Calculated properties

With r²SCAN+rVV10, we obtain for KBr(110) with a RuAl(110) overlayer (remark: this method failed a lab check: a work of adhesion's change between two substrates) an ideal work of separation (W_sep) of 0.53 J m-2, an adhesion work (no more than twice the surface energy of the metal) of 0.53 J m-2 and a wetting angle of 144 °.